r²SCAN and r²SCAN+rVV10 predicts that Sb3AsS6 [Pmc21] has a max. EO coefficient r<sub>ij</sub> of 35.4 pm/V, a maximum n³r of 1297 pm/V and a maximum electro-optic figure of merit n³r/ε (ε along the field) of 14.9 pm/V.
r2SCAN predicts that ferroelectric TaLiO<sub>3</sub> has a max. EO coefficient r<sub>ij</sub> of 25.1 pm/V, a maximum n³r of 252 pm/V and a maximum electro-optic figure of merit n³r/ε (ε along the field) of 7.56 pm/V.
r2SCAN predicts that K2TiSi3O9 [#146] has a max. EO coefficient r<sub>ij</sub> of 2.39 pm/V, a maximum n³r of 11.5 pm/V and a maximum electro-optic figure of merit n³r/ε (ε along the field) of 1.23 pm/V.
r²SCAN and r²SCAN+U gives BaNiTeO6 [P312] a max. EO coefficient r<sub>ij</sub> of 1.22 pm/V, a maximum n³r of 13.0 pm/V and a maximum electro-optic figure of merit n³r/ε (ε along the field) of 1.11 pm/V.
r2SCAN predicts that monoclinic MgNa<sub>2</sub>GeO<sub>4</sub> [#7] has a max. EO coefficient r<sub>ij</sub> of 1.20 pm/V, a maximum n³r of 5.03 pm/V and a maximum electro-optic figure of merit n³r/ε (ε along the field) of 0.85 pm/V.
r2SCAN gives orthorhombic Ag<sub>2</sub>SrSiS<sub>4</sub> [#23] a max. EO coefficient r<sub>ij</sub> of 2.75 pm/V, a maximum n³r of 37.0 pm/V and a maximum electro-optic figure of merit n³r/ε (ε along the field) of 2.61 pm/V.